Computed values

Compound & Symmetry & Case & Method & Remark & Result \\
\hline
Be$_4$Ge$_5$As$_6$Te & F$\bar{4}$3m & - & HSEsol & - & calculated least direct gap 0.87 eV; density 5.07 g/cm³; energy above competing phases 14 meV/atom \\
NiRhIrPt & P4mm & - & r²SCAN & - & field gradient Vzz (Ni) 2.50 ×10²¹ V/m²; field gradient's asymmetry (Ni) 0.00; quadrupole coupling size (Ni) 9.79 MHz; highest NQR line (Ni) 4.90 MHz; field gradient Vzz (Rh) -0.93 ×10²¹ V/m²; field gradient's asymmetry (Rh) 0.00 \\
HfZr$_3$TiN$_5$ & I4mm & - & GGA-PBEsol & - & density of states within about 0.4 eV of the Fermi level 0.357 states/eV per atom; shear modulus (Hill average) 170.5 GPa; Young's modulus (Hill average) 423.3 GPa; elastic constant C11 490.8 GPa; elastic constant C12 218.0 GPa; elastic constant C13 113.7 GPa \\
La$_3$Zn$_2$Ga & P4/mmm & - & r²SCAN & - & unscreened plasma energy of free electrons 3.97 eV; lowest plasmon 11.83 eV; plasmonic quality −ε1/ε2 at 633 nm 0.19; sunlight absorbed by an opaque piece 38 %; daylight through a 10 nm film 20 %; width of hyperbolic range 0.00 eV \\
Mg$_2$HgSe$_2$Te & Cmc2$_1$ & - & EV93 & - & hole mass (harmonic mean over directions) 0.483 m_e \\
ScPdPt$_2$ & P4/mmm & - & r²SCAN & - & reflectance (450 nm) 62 %; reflectance (550 nm) 64 %; reflectance (633 nm) 56 %; reflectance (650 nm) 55 % \\
TaMnCo$_4$ & F$\bar{4}$3m & - & r²SCAN & - & net moment 1.55 μB per atom \\
Sc3AsTe & P21/m & (010) surface, 3.9 Å film & HSE & doubtful: it includes the strain energy of another functional's geometry & surface energy 1.01 J/m² \\
β-InSe & P63/mmc & +1% uniaxial strain along [0001] & DFT-LDA & - & volume 28.6 Å³ per atom \\
Ta$_2$V$_4$O$_9$ & P$\bar{3}$c1 & - & r²SCAN & - & volume 10.9 Å³ per atom \\
LiPbTiF6 & Cc & - & HSE & - & sizes of the largest moments within atomic spheres (Ti) 0.71 μB \\
Ho$_2$CdGe$_2$(100) surface & P4/mbm & Ge-terminated, with Ho beneath & r²SCAN & - & work function 3.85 eV \\
Sc$_3$ZrO$_6$ & P2$_1$/m & - & HSE & - & density of states within about 0.4 eV of the Fermi level 0.046 states/eV per atom \\
Ba$_4$MgU$_3$O$_{12}$ & C2/m & - & r²SCAN+U & - & energy above hull 18 meV/atom; density 7.55 g/cm³ \\
Ir(001)/Sr-terminated orthorhombic perovskite-structured SrHfO$_3$(101) interface & - & - & r²SCAN+rVV10 with HSE06 band edges & - & electron barrier 2.61 eV \\
Ti$_7$Au & P4/mmm & - & LAK & - & density of states within about 0.2 eV of the Fermi level 1.279 states/eV per atom \\